First-principles data

* AlLaSrS₄ [P2₁/m], hole-type charge carriers: r2SCAN with spin–orbit coupling S (300 K, doping 1e+18 cm⁻³) 558 μV K⁻¹, S (300 K, doping 1e+19 cm⁻³) 361 μV K⁻¹, S (300 K, doping 1e+20 cm⁻³) 176 μV K⁻¹, S (300 K, doping 1e+21 cm⁻³) 33 μV K⁻¹
* Ba₃As₂O₂Se₆ [P-3m1]: r²SCAN elastic stiffness coefficient c44 12.54 GPa, Poisson's ratio νH in the Hill approximation 0.345, longitudinal wave speed cL in a polycrystal 2.988 km/s, transverse sound velocity vt of the polycrystalline aggregate 1.452 km/s, ΘD (elastic) 157.6 K
* AlNa₃Se₃ [P2₁/c]: r2SCAN+rVV10 number of 3p electrons per aluminum atom in filled states 1.8, number of 4p electrons per selenium atom in filled states 5.0, Se 4p-band center vs. VBM (occupied states) -1.37 eV
* Cd2HgMg2S4Se [Imm2]: MVS calculated band gap Eg 0.93 eV
* Sr₂NiB₂O₆ [C2/m], evaluated at temperature T = 600 K: r2SCAN+U phonon thermal conductivity in the a direction inside one 100 nm grain 2.0 W m-1 K-1, phonon thermal conductivity in the b direction inside one 100 nm grain 2.1 W m-1 K-1, lattice contribution to the thermal conductivity along c within one grain of size 100 nm 1.7 W m-1 K-1
* TiSrO₃ [P2₁/m]: r2SCAN with spin–orbit coupling hole-band spin splitting 0.00 meV, linear-in-k valence-band spin-splitting parameter 0.00 eV Å, conduction-electron spin splitting 0.00 meV, spin-splitting parameter α of the conduction band 0.00 eV Å
* FeHfBC [P4/nmm], +1.5% (001) biaxial strain: GGA-PBEsol (remark: not the ground state) a 3.338 Å, unit-cell edge length c 7.555 Å, mass per unit volume 10.14 g/cm³, average nearest-neighbor distance 1.835 Å, shortest Hf nearest-neighbour distance 2.176 Å, maximum first-shell bond length around hafnium 2.369 Å
* SnLi₂Br₄ [C2/m]: r2SCAN+rVV10 principal EFG component Vzz at the Li site 0.072 ×10²¹ V/m², Li quadrupolar asymmetry parameter ηQ 0.64, magnitude of CQ(Li) 0.070 MHz, highest zero-field quadrupole resonance frequency of the Li nuclei 0.037 MHz, principal EFG component Vzz at the Sn site 2.50 ×10²¹ V/m², Sn quadrupolar asymmetry parameter ηQ 0.09
* Cs3Bi2Cu3O6 [R-3m]: HSE ΔEf -0.99 eV per atom
* Sc₂CaO₄ [Cmcm]: r²SCAN elastic modulus c11 354 GPa, elastic modulus c12 75.1 GPa, elastic modulus c13 71.5 GPa, elastic modulus c22 294 GPa, elastic modulus c23 124 GPa, elastic modulus c33 268 GPa
* orthorhombic RuTe₂: r²SCAN constant-volume specific heat capacity at 298 K 0.199 kJ/(kg K)
* Sn₇Ni₂Y₃ [Cmmm]: r²SCAN principal EFG component Vzz at the Ni site 0.64 ×10²¹ V/m², Ni quadrupolar asymmetry parameter ηQ 0.46, magnitude of CQ(Ni) 2.52 MHz, highest zero-field quadrupole resonance frequency of the Ni nuclei 1.30 MHz